Q: What does mBJ give for PtSeSr$_{2}$ [#166] (remark: doubtful)?
A: The hole mass (harmonic mean over directions) is 0.616 m_e.

Q: What does r2SCAN meta-GGA give for HgSe$_{3}$Zn$_{2}$ [#1]?
A: The hole mass (harmonic mean over directions) is 0.489 m_e.